First-principles data

formula  space group  system  theory  remark  result
IrSi₂  #225  -  DFT (r2SCAN)  -  N(E) within ~0.2 eV of EF 0.296 states/eV per atom; average band velocity magnitude at EF 8.969 10⁵ m/s; Hill shear modulus 25.83 GPa; Young's modulus E in the Hill approximation 74.26 GPa; C11 217.1 GPa; C12 189.4 GPa
VIrSb  #216  under 2.5 GPa  r2SCAN+rVV10  -  N(E) within ~0.2 eV of EF 0.609 states/eV per atom; average band velocity magnitude at EF 2.384 10⁵ m/s; spin polarization around the Fermi energy 100 %; largest single-site spin moment (m_max) 1.177 Bohr magnetons
ReTe₂  #187  -  DFT (r2SCAN)  -  N(E) within ~0.2 eV of EF 0.678 states/eV per atom
NbRuNiAl  I-4m2  at 8 GPa  DFT-LDA  -  N(E) within ~0.2 eV of EF 0.641 states/eV per atom; average band velocity magnitude at EF 2.442 10⁵ m/s
RuAu₃  #65  -  optB86b-vdW  -  N(E) within ~0.2 eV of EF 0.751 states/eV per atom; average band velocity magnitude at EF 3.720 10⁵ m/s
SrAs₃  #12  in the unit cell of BaAs₃  MS0  -  N(E) within ~0.2 eV of EF 0.027 states/eV per atom
Fe₄CoPd₂Ni  #139  under biaxial strain of +2.4% in the (001) plane, other dimensions fixed  DFT (PBEsol)  -  N(E) within ~0.2 eV of EF 0.828 states/eV per atom; spin polarization around the Fermi energy -63.95 %; largest single-site spin moment (m_max) 2.787 Bohr magnetons; MAE per atom (> 0 for easy axis) 0.000 meV/atom; volumetric magnetocrystalline anisotropy Kmc (positive for easy axis, negative for easy plane) 0.000 MJ/m³; atomic orbital magnetic moment (most magnetic element) 0.062 Bohr magnetons
Y₃Ni₂MnAl₃  #189  under biaxial strain of -1.5% in the (0001) plane  DFT (PBEsol)  -  N(E) within ~0.2 eV of EF 0.730 states/eV per atom; spin polarization around the Fermi energy 11.12 %; largest single-site spin moment (m_max) 2.586 Bohr magnetons; E_strain 2.596 meV/atom; mean biaxial stress (tension positive) -1.355 GPa
TaW₂Mo₂  #166  -  r2SCAN-L  -  N(E) within ~0.2 eV of EF 0.422 states/eV per atom
NbAgCu₄  #216  -  DFT (PBEsol)  -  N(E) within ~0.2 eV of EF 0.472 states/eV per atom; Hill shear modulus 78.63 GPa; Young's modulus E in the Hill approximation 205.3 GPa; C11 262.1 GPa; C12 133.4 GPa; C44 89.92 GPa
GeSiC  #156  under 9 GPa  r2SCAN+SOC  -  N(E) within ~0.2 eV of EF 0.174 states/eV per atom
MoPtAl2  P4/mmm  -  DFT-LDA  -  N(E) within ~0.2 eV of EF 0.643 states/eV per atom; average band velocity magnitude at EF 3.777 10⁵ m/s; Poisson's ratio (Hill) 0.346; vL (polycrystal) 5.437 km/s; transverse sound velocity vt of the polycrystalline aggregate 2.636 km/s; Debye temperature from elastic constants 364.2 K
RhCu5  P4/mmm  on the lattice of AuCu5  BLYP  -  N(E) within ~0.2 eV of EF 0.696 states/eV per atom
Y₅PtTe₄  #139  -  BEEF-vdW  doubtful  N(E) within ~0.2 eV of EF 0.630 states/eV per atom
SrMgAgBi  #216  -  DFT (r2SCAN)  doubtful  N(E) within ~0.2 eV of EF 0.102 states/eV per atom
CsRbK₂CuAs₂  #160  -  DFT (PBEsol)  -  N(E) within ~0.2 eV of EF 0.664 states/eV per atom; spin polarization around the Fermi energy -29.32 %; largest single-site spin moment (m_max) 0.145 Bohr magnetons